First-principles data

r2SCAN meta-GGA predicts that NaSr₃SbO₆ in R-3c (temp. 300 K) has a single-grain lattice thermal conductivity κ_l (a axis, 100 nm grain) of 3.2 W/mK, an intragrain lattice thermal conductivity along b for a grain size of 100 nm of 3.2 W/mK and a lattice thermal conductivity along the c axis within a single 100 nm grain of 3.8 W/mK.
r2SCAN meta-GGA predicts that gadolinium pyrosilicate in P-1 (temp. 600 K) has a single-grain lattice thermal conductivity κ_l (a axis, 100 nm grain) of 1.2 W/mK, an intragrain lattice thermal conductivity along b for a grain size of 100 nm of 1.2 W/mK and a lattice thermal conductivity along the c axis within a single 100 nm grain of 1.1 W/mK.
r²SCAN+U gives CaNiSi₂O₆ in C2/c (temp. 600 K) a single-grain lattice thermal conductivity κ_l (a axis, 100 nm grain) of 2.9 W/mK, an intragrain lattice thermal conductivity along b for a grain size of 100 nm of 2.7 W/mK and a lattice thermal conductivity along the c axis within a single 100 nm grain of 5.1 W/mK.
r2SCAN meta-GGA predicts that La₆MnGe₂S₁₄ in P3 (temp. 300 K) has a single-grain lattice thermal conductivity κ_l (a axis, 100 nm grain) of 1.1 W/mK, an intragrain lattice thermal conductivity along b for a grain size of 100 nm of 1.1 W/mK and a lattice thermal conductivity along the c axis within a single 100 nm grain of 1.5 W/mK.
r²SCAN+rVV10 predicts that Rb2SnAs2 in Ibam (at 300 K) has a single-grain lattice thermal conductivity κ_l (a axis, 100 nm grain) of 0.56 W/mK, an intragrain lattice thermal conductivity along b for a grain size of 100 nm of 0.49 W/mK and a lattice thermal conductivity along the c axis within a single 100 nm grain of 1.2 W/mK.
r²SCAN+rVV10 gives defect chalcopyrite CdIn2Te4 in I-4 (at 300 K) a single-grain lattice thermal conductivity κ_l (a axis, 100 nm grain) of 1.6 W/mK, an intragrain lattice thermal conductivity along b for a grain size of 100 nm of 1.6 W/mK and a lattice thermal conductivity along the c axis within a single 100 nm grain of 1.7 W/mK.
r2SCAN meta-GGA gives ordered CuIn₀.₅Al₀.₅SeS in C2 (temp. 300 K) a single-grain lattice thermal conductivity κ_l (a axis, 100 nm grain) of 2.4 W/mK, an intragrain lattice thermal conductivity along b for a grain size of 100 nm of 1.9 W/mK and a lattice thermal conductivity along the c axis within a single 100 nm grain of 2.3 W/mK.
r2SCAN meta-GGA predicts that MnGa₂AlS₆ in C2/c (temp. 600 K) has a single-grain lattice thermal conductivity κ_l (a axis, 100 nm grain) of 1.4 W/mK, an intragrain lattice thermal conductivity along b for a grain size of 100 nm of 1.5 W/mK and a lattice thermal conductivity along the c axis within a single 100 nm grain of 1.8 W/mK.
r²SCAN+U gives MnAl₂AsO₈ in Cmmm (temp. 600 K) a single-grain lattice thermal conductivity κ_l (a axis, 100 nm grain) of 8.5 W/mK, an intragrain lattice thermal conductivity along b for a grain size of 100 nm of 6.4 W/mK and a lattice thermal conductivity along the c axis within a single 100 nm grain of 14 W/mK.
r2SCAN meta-GGA predicts that SrLaGa₃O₇ in Cmm2 (temp. 300 K) has a single-grain lattice thermal conductivity κ_l (a axis, 100 nm grain) of 1.5 W/mK, an intragrain lattice thermal conductivity along b for a grain size of 100 nm of 1.4 W/mK and a lattice thermal conductivity along the c axis within a single 100 nm grain of 1.2 W/mK.
r2SCAN meta-GGA predicts that Na₂CaP₄O₁₂ in P4/nbm (temp. 600 K) has a single-grain lattice thermal conductivity κ_l (a axis, 100 nm grain) of 1.6 W/mK, an intragrain lattice thermal conductivity along b for a grain size of 100 nm of 1.6 W/mK and a lattice thermal conductivity along the c axis within a single 100 nm grain of 1.6 W/mK.
r2SCAN meta-GGA predicts that K3Tb(PO4)2 in P21/m (at 300 K) has a single-grain lattice thermal conductivity κ_l (a axis, 100 nm grain) of 0.92 W/mK and a lattice thermal conductivity along the c axis within a single 100 nm grain of 1.2 W/mK.